DFT results

| crystal | space group | theory | magnetic moment [μB/formula unit] |
|---|---|---|---|
| As1 Cd1 Cl1 O2 | #11 | r2SCAN+rVV10 | 0.00 |
| La3Ni2Cu9 | Immm | r²SCAN | 0.00 |